DFT results

When FeRhIr in Amm2 is calculated with DFT-r2SCAN, the net magnetization is 0.00 Bohr magnetons per atom. We ran DFT-r2SCAN on HfZr2O2 in Amm2 and found that its net magnetization is 0.00 Bohr magnetons per atom. When Rb2MgNiBr6 in P4/mmm is calculated with r2SCAN+rVV10, the net magnetization is 0.00 Bohr magnetons per atom. When LuRh3C in Pm-3m is calculated with DFT-r2SCAN, the net magnetization is 0.00 Bohr magnetons per atom. We ran DFT-r2SCAN on ScCuZnP2 in P3m1 and found that its net magnetization is 0.00 Bohr magnetons per atom. We ran DFT-r2SCAN on TaNbSn in I4/mmm and found that its net magnetization is 0.00 Bohr magnetons per atom. When RuGaAl in P4/nmm is calculated with r2SCAN+rVV10, the net magnetization is 0.00 Bohr magnetons per atom. We ran DFT-r2SCAN on Ba4AlSi3 in C2/m (remark: the magnetic order is undecided) and found that its net magnetization is 0.06 Bohr magnetons per atom. When Cu2O(SeO4) in P-1 is calculated with DFT-r2SCAN, the net magnetization is 0.12 Bohr magnetons per atom. We ran DFT-r2SCAN on MnCoPt2 in P4/mmm and found that its net magnetization is 0.00 Bohr magnetons per atom. When CsRh2Bi2 in I4/mmm is calculated with DFT-r2SCAN, the net magnetization is 0.00 Bohr magnetons per atom. We ran DFT-r2SCAN on RuIrBe2 in Fm-3m and found that its net magnetization is 0.00 Bohr magnetons per atom. When ZnSeS2 in Ama2 is calculated with DFT-r2SCAN, the net magnetization is 0.00 Bohr magnetons per atom. When K2MoTe4 in I-42m is calculated with DFT-PBE, the net magnetization is 0.00 Bohr magnetons per atom. We ran DFT-r2SCAN on cesium hexafluorostannate in P-3m1 and found that its net magnetization is 0.00 Bohr magnetons per atom. When HgZnI4 in Pban is calculated with vdW-DF-cx, the net magnetization is 0.00 Bohr magnetons per atom. We ran DFT-r2SCAN on BaI2Cl4 in I4/mmm and found that its net magnetization is 0.00 Bohr magnetons per atom. We ran DFT-r2SCAN on B2 nickel monoaluminide and found that its net magnetization is 0.00 Bohr magnetons per atom. When Cs2Ag2ZrTe4 in P42/mcm is calculated with DFT-r2SCAN, the net magnetization is 0.00 Bohr magnetons per atom. We ran DFT-r2SCAN on hexagonal argentous oxide (remark: the magnetic order is undecided) and found that its net magnetization is 0.12 Bohr magnetons per atom. When KGa2AsSe2 in P-4m2 is calculated with r2SCAN+rVV10, the net magnetization is 0.00 Bohr magnetons per atom. When Sr2SeS in R-3m is calculated with r2SCANh, the net magnetization is 0.00 Bohr magnetons per atom. When Ru3SnB in Pm-3m is calculated with DFT-PBE, the net magnetization is 0.00 Bohr magnetons per atom. When LiAgAl2 in P4/mmm is calculated with DFT-r2SCAN, the net magnetization is 0.00 Bohr magnetons per atom. When BaGa2Se4 in I422 is calculated with rev-vdW-DF2, the net magnetization is 0.00 Bohr magnetons per atom. We ran r2SCAN+U on BiCr2AsO6 in R3 and found that its net magnetization is 0.00 Bohr magnetons per atom. When Ba2Bi2Sb in Imm2 is calculated with r2SCAN+rVV10, the net magnetization is 0.00 Bohr magnetons per atom. We ran DFT-r2SCAN on Sc2ReC3 in P6_3/mmc (remark: the magnetic order is undecided) and found that its net magnetization is 0.10 Bohr magnetons per atom. When Ba2InO3F in P4/nmm is calculated with r2SCAN+rVV10, the net magnetization is 0.00 Bohr magnetons per atom. We ran r2SCAN+rVV10 on ZrTiS6 in Pm and found that its net magnetization is 0.00 Bohr magnetons per atom. We ran DFT-r2SCAN on Li2TiWO6 in R3 and found that its net magnetization is 0.00 Bohr magnetons per atom. When CdI2-type platinum(IV) oxide is calculated with DFT-r2SCAN, the net magnetization is 0.00 Bohr magnetons per atom.